According to r²SCAN, Bi5VZr10 in I422, tetragonal has an EFG tensor eigenvalue Vzz for V of 4.84 ×10²¹ V/m², a V quadrupolar asymmetry parameter ηQ of 0.00, a V NQCC (absolute value) of 6.08 MHz and a highest pure quadrupole resonance frequency of vanadium of 1.30 MHz.
According to r²SCAN, Cr2Ti3Si3 in P63/mcm, hexagonal has an EFG tensor eigenvalue Vzz for Ti of 1.34 ×10²¹ V/m², a Ti quadrupolar asymmetry parameter ηQ of 0.48, a Ti NQCC (absolute value) of 7.99 MHz, a highest pure quadrupole resonance frequency of titanium of 1.67 MHz, an EFG tensor eigenvalue Vzz for Cr of -2.20 ×10²¹ V/m² and a Cr quadrupolar asymmetry parameter ηQ of 0.00.
According to r2SCAN+rVV10, ZrRbP2Se7 in C2, monoclinic has an EFG tensor eigenvalue Vzz for Rb of 1.95 ×10²¹ V/m², a Rb quadrupolar asymmetry parameter ηQ of 0.95, a Rb NQCC (absolute value) of 6.29 MHz, a highest pure quadrupole resonance frequency of rubidium of 3.58 MHz, an EFG tensor eigenvalue Vzz for Zr of -7.49 ×10²¹ V/m² and a Zr quadrupolar asymmetry parameter ηQ of 0.17.
According to r2SCAN+rVV10, K2Sc2Bi2S in I4/mmm has an EFG tensor eigenvalue Vzz for S of -0.68 ×10²¹ V/m², a S quadrupolar asymmetry parameter ηQ of 0.00, a S NQCC (absolute value) of 1.14 MHz and a highest pure quadrupole resonance frequency of sulfur of 0.569 MHz.
According to r²SCAN, Zr3Co2CuAl3 in P-62m has an EFG tensor eigenvalue Vzz for Al of 1.56 ×10²¹ V/m², an Al quadrupolar asymmetry parameter ηQ of 0.69, an Al NQCC (absolute value) of 5.54 MHz and a highest pure quadrupole resonance frequency of aluminum of 1.54 MHz.
At the r²SCAN level, ZnRu5Zr2Si2 in P4/mbm, tetragonal shows an EFG tensor eigenvalue Vzz for Zr of -5.04 ×10²¹ V/m², a Zr quadrupolar asymmetry parameter ηQ of 0.35, a Zr NQCC (absolute value) of 21.5 MHz, a highest pure quadrupole resonance frequency of zirconium of 6.29 MHz, an EFG tensor eigenvalue Vzz for Zn of 1.36 ×10²¹ V/m² and a Zn quadrupolar asymmetry parameter ηQ of 0.00.
According to r2SCAN+rVV10, PdPt3Te8 in C2/m has an EFG tensor eigenvalue Vzz for Pd of 2.18 ×10²¹ V/m², a Pd NQCC (absolute value) of 34.8 MHz and a highest pure quadrupole resonance frequency of palladium of 10.4 MHz.
At the r²SCAN level, PuSc2S4 in Cmcm, orthorhombic shows an EFG tensor eigenvalue Vzz for Sc of -1.40 ×10²¹ V/m², a Sc quadrupolar asymmetry parameter ηQ of 0.16, a Sc NQCC (absolute value) of 7.44 MHz and a highest pure quadrupole resonance frequency of scandium of 1.59 MHz.
At the r²SCAN level, Zr4GaC2Bi in P-6m2 shows an EFG tensor eigenvalue Vzz for Bi of -56.1 ×10²¹ V/m², a Bi quadrupolar asymmetry parameter ηQ of 0.00, a Bi NQCC (absolute value) of 572 MHz and a highest pure quadrupole resonance frequency of bismuth of 95.4 MHz.
At the r2SCAN+U level, VMgAs2O7 in P21/c, monoclinic shows an EFG tensor eigenvalue Vzz for Mg of 1.42 ×10²¹ V/m², a Mg quadrupolar asymmetry parameter ηQ of 0.99, a Mg NQCC (absolute value) of 6.85 MHz, a highest pure quadrupole resonance frequency of magnesium of 1.82 MHz, an EFG tensor eigenvalue Vzz for V of 2.87 ×10²¹ V/m² and a V quadrupolar asymmetry parameter ηQ of 0.89.
According to r²SCAN, SnZn2F6 in P-31m, trigonal has an EFG tensor eigenvalue Vzz for Zn of 0.99 ×10²¹ V/m², a Zn quadrupolar asymmetry parameter ηQ of 0.00, a Zn NQCC (absolute value) of 2.92 MHz, a highest pure quadrupole resonance frequency of zinc of 0.875 MHz, an EFG tensor eigenvalue Vzz for Sn of -1.56 ×10²¹ V/m² and a Sn quadrupolar asymmetry parameter ηQ of 0.00.
At the r2SCAN+U level, RuCuTeO6 in C2/c, monoclinic shows an EFG tensor eigenvalue Vzz for Cu of -20.8 ×10²¹ V/m², a Cu quadrupolar asymmetry parameter ηQ of 0.19, a Cu NQCC (absolute value) of 110 MHz, a highest pure quadrupole resonance frequency of copper of 55.5 MHz, an EFG tensor eigenvalue Vzz for Ru of 9.16 ×10²¹ V/m² and a Ru quadrupolar asymmetry parameter ηQ of 0.24.
At the r²SCAN level, Rh7Ba3B2 in R-3m, rhombohedral shows an EFG tensor eigenvalue Vzz for B of -0.60 ×10²¹ V/m², a B quadrupolar asymmetry parameter ηQ of 0.00, a B NQCC (absolute value) of 0.591 MHz and a highest pure quadrupole resonance frequency of boron of 0.296 MHz.
According to r²SCAN, Ru2Nb3Ta2 in C2/m, monoclinic has an EFG tensor eigenvalue Vzz for Ta of 6.95 ×10²¹ V/m², a Ta quadrupolar asymmetry parameter ηQ of 0.29, a Ta NQCC (absolute value) of 533 MHz, a highest pure quadrupole resonance frequency of tantalum of 113 MHz, an EFG tensor eigenvalue Vzz for Ru of 4.56 ×10²¹ V/m² and a Ru quadrupolar asymmetry parameter ηQ of 0.54.
At the r2SCAN+rVV10 level, ZnSeBr in P2/m, monoclinic shows an EFG tensor eigenvalue Vzz for Br of -24.3 ×10²¹ V/m², a Br quadrupolar asymmetry parameter ηQ of 0.09, a Br NQCC (absolute value) of 181 MHz and a highest pure quadrupole resonance frequency of bromine of 90.7 MHz.
At the r²SCAN level, Zn2ScLa in P4/mmm, tetragonal shows an EFG tensor eigenvalue Vzz for La of -13.8 ×10²¹ V/m², a La quadrupolar asymmetry parameter ηQ of 0.00, a La NQCC (absolute value) of 69.0 MHz, a highest pure quadrupole resonance frequency of lanthanum of 14.8 MHz, an EFG tensor eigenvalue Vzz for Sc of 2.17 ×10²¹ V/m² and a Sc quadrupolar asymmetry parameter ηQ of 0.00.
At the r²SCAN level, scandium tantalate (ScTaO4) in C2/c, monoclinic shows an EFG tensor eigenvalue Vzz for Sc of -2.13 ×10²¹ V/m², a Sc quadrupolar asymmetry parameter ηQ of 0.16, a Sc NQCC (absolute value) of 11.3 MHz, a highest pure quadrupole resonance frequency of scandium of 2.42 MHz, an EFG tensor eigenvalue Vzz for Ta of -29.2 ×10²¹ V/m² and a Ta quadrupolar asymmetry parameter ηQ of 0.33.
According to r²SCAN, In7Co2La3 in Cmmm, orthorhombic has an EFG tensor eigenvalue Vzz for Co of -3.72 ×10²¹ V/m², a Co quadrupolar asymmetry parameter ηQ of 0.74, a Co NQCC (absolute value) of 37.8 MHz and a highest pure quadrupole resonance frequency of cobalt of 7.63 MHz.
At the r²SCAN level, CuSc2 in Cmcm, orthorhombic shows an EFG tensor eigenvalue Vzz for Cu of -1.74 ×10²¹ V/m², a Cu quadrupolar asymmetry parameter ηQ of 0.08, a Cu NQCC (absolute value) of 9.24 MHz and a highest pure quadrupole resonance frequency of copper of 4.62 MHz.
At the r²SCAN level, Ni2Th2Te in C2/m, monoclinic shows an EFG tensor eigenvalue Vzz for Th of -10.0 ×10²¹ V/m², a Th quadrupolar asymmetry parameter ηQ of 0.41, a Th NQCC (absolute value) of 753 MHz, a highest pure quadrupole resonance frequency of thorium of 219 MHz, an EFG tensor eigenvalue Vzz for Ni of 8.23 ×10²¹ V/m² and a Ni quadrupolar asymmetry parameter ηQ of 0.86.
At the r²SCAN level, NiMo2Ti2 in I4/mmm, tetragonal shows an EFG tensor eigenvalue Vzz for Ti of 1.28 ×10²¹ V/m², a Ti quadrupolar asymmetry parameter ηQ of 0.00, a Ti NQCC (absolute value) of 7.66 MHz, a highest pure quadrupole resonance frequency of titanium of 1.64 MHz, an EFG tensor eigenvalue Vzz for Mo of 2.21 ×10²¹ V/m² and a Mo quadrupolar asymmetry parameter ηQ of 0.00.
According to r2SCAN+rVV10, MnBi6Se10 in R-3m, rhombohedral has an EFG tensor eigenvalue Vzz for Mn of 1.00 ×10²¹ V/m², a Mn quadrupolar asymmetry parameter ηQ of 0.00, a Mn NQCC (absolute value) of 7.96 MHz and a highest pure quadrupole resonance frequency of manganese of 2.39 MHz.
According to r2SCAN+U+rVV10, TiKCl4 in C2/c, monoclinic has an EFG tensor eigenvalue Vzz for K of -1.46 ×10²¹ V/m², a K quadrupolar asymmetry parameter ηQ of 0.99, a K NQCC (absolute value) of 2.14 MHz, a highest pure quadrupole resonance frequency of potassium of 1.23 MHz, an EFG tensor eigenvalue Vzz for Ti of 7.59 ×10²¹ V/m² and a Ti quadrupolar asymmetry parameter ηQ of 0.44.
At the r2SCAN+U level, FeTiIrO6 in P-31c shows an EFG tensor eigenvalue Vzz for Fe of -0.44 ×10²¹ V/m², a Fe quadrupolar asymmetry parameter ηQ of 0.00, an EFG tensor eigenvalue Vzz for Ti of 0.17 ×10²¹ V/m², a Ti quadrupolar asymmetry parameter ηQ of 0.00, a Ti NQCC (absolute value) of 0.990 MHz and a highest pure quadrupole resonance frequency of titanium of 0.212 MHz.
At the r2SCAN+U level, Zn2MnWO6 in P21/c shows an EFG tensor eigenvalue Vzz for Zn of -4.76 ×10²¹ V/m², a Zn quadrupolar asymmetry parameter ηQ of 0.43, a Zn NQCC (absolute value) of 14.0 MHz, a highest pure quadrupole resonance frequency of zinc of 4.07 MHz, an EFG tensor eigenvalue Vzz for Mn of -6.43 ×10²¹ V/m² and a Mn quadrupolar asymmetry parameter ηQ of 0.77.
At the r2SCAN+U+rVV10 level, MnPbTlCl5 in C2/c, monoclinic shows an EFG tensor eigenvalue Vzz for Tl of 13.3 ×10²¹ V/m², a Tl quadrupolar asymmetry parameter ηQ of 0.29, an EFG tensor eigenvalue Vzz for Pb of -18.1 ×10²¹ V/m², a Pb quadrupolar asymmetry parameter ηQ of 0.06, an EFG tensor eigenvalue Vzz for Mn of 1.74 ×10²¹ V/m² and a Mn quadrupolar asymmetry parameter ηQ of 0.98.
At the r²SCAN level, SrGaSn in P3m1 shows an EFG tensor eigenvalue Vzz for Sr of 1.83 ×10²¹ V/m², a Sr quadrupolar asymmetry parameter ηQ of 0.00, a Sr NQCC (absolute value) of 13.5 MHz, a highest pure quadrupole resonance frequency of strontium of 2.25 MHz, an EFG tensor eigenvalue Vzz for Ga of 2.10 ×10²¹ V/m² and a Ga quadrupolar asymmetry parameter ηQ of 0.00.
At the r²SCAN level, MoRh6Pt2 in C2/m shows an EFG tensor eigenvalue Vzz for Mo of 1.83 ×10²¹ V/m², a Mo quadrupolar asymmetry parameter ηQ of 0.42, a Mo NQCC (absolute value) of 0.972 MHz and a highest pure quadrupole resonance frequency of molybdenum of 0.282 MHz.
At the r2SCAN+U level, Rb2TlFeO4 in I-4 shows an EFG tensor eigenvalue Vzz for Tl of 17.4 ×10²¹ V/m², a Tl quadrupolar asymmetry parameter ηQ of 0.00, an EFG tensor eigenvalue Vzz for Fe of 3.86 ×10²¹ V/m², a Fe quadrupolar asymmetry parameter ηQ of 0.00, an EFG tensor eigenvalue Vzz for O of 8.86 ×10²¹ V/m² and an O quadrupolar asymmetry parameter ηQ of 0.19.
According to r²SCAN, La2MgIr2 in C2/c has an EFG tensor eigenvalue Vzz for La of 9.56 ×10²¹ V/m², a La quadrupolar asymmetry parameter ηQ of 0.97, a La NQCC (absolute value) of 47.6 MHz, a highest pure quadrupole resonance frequency of lanthanum of 9.17 MHz, an EFG tensor eigenvalue Vzz for Mg of -2.74 ×10²¹ V/m² and a Mg quadrupolar asymmetry parameter ηQ of 0.33.
According to r2SCAN+rVV10, TaCuK2S4 in Fddd, orthorhombic has an EFG tensor eigenvalue Vzz for S of 4.65 ×10²¹ V/m², a S quadrupolar asymmetry parameter ηQ of 0.13, a S NQCC (absolute value) of 7.81 MHz and a highest pure quadrupole resonance frequency of sulfur of 3.92 MHz.
At the r²SCAN level, Ti4C2AsSe in P-6m2, hexagonal shows an EFG tensor eigenvalue Vzz for Se of 5.49 ×10²¹ V/m² and a Se quadrupolar asymmetry parameter ηQ of 0.00.